Calculated properties

compound	symmetry	case	functional	result
Ag<sub>2</sub>CoCl<sub>4</sub>	I-42m	-	r2SCAN+U+rVV10	V<sub>zz</sub> at the Ag nucleus 6.06 ×10²¹ V/m²; EFG asymmetry parameter η at the Ag site 0.00; V<sub>zz</sub> at the Co nucleus 8.78 ×10²¹ V/m²; EFG asymmetry parameter η at the Co site 0.00; abs(C<sub>Q</sub>) for Co 89.2 MHz; highest pure quadrupole resonance frequency of cobalt 19.1 MHz
Au7Zn2	P-31m	on the lattice of Au7Ni2	r²SCAN	electronic density of states near the Fermi level (within about 0.2 eV) 0.288 states/eV per atom
CsNiAs	P4/nmm	-	r2SCAN+rVV10	interlayer sliding barrier 0.15 meV/Å²; energy barrier for interlayer sliding at the more resistant gap if two exist 0.15 meV/Å²
CsBaVS<sub>4</sub>	Pnma	-	r2SCAN+rVV10	F<sub>vib</sub>(50 K) 34 meV per atom; F<sub>vib</sub>(100 K) 28 meV per atom; F<sub>vib</sub>(200 K) 5 meV per atom; F<sub>vib</sub>(298 K) -28 meV per atom; F<sub>vib</sub>(600 K) -170 meV per atom; F<sub>vib</sub>(1000 K) -418 meV per atom